DFT-r2SCAN run on AuHf4Sb [C2/m] finished: 450 nm reflectance = 49 %, 550 nm reflectance = 51 %, 633 nm reflectance = 51 %, 650 nm reflectance = 52 %
PBEsol+DMFT run on ZrMnO3 [R-3] finished: maximum PM-phase persistent d-shell moment = 4.839 μ_B, largest equal-time local magnetic moment of any d shell = 4.855 μ_B
DFT-HSE06 run on Mn2SrF6 [P-31m] finished: maximum magnitude of the atomic-sphere moment μ(Mn) = 4.28 μ_B
DFT-r2SCAN run on Rb2ZrH6 [Ama2] finished: atomic volume = 15 Å3/atom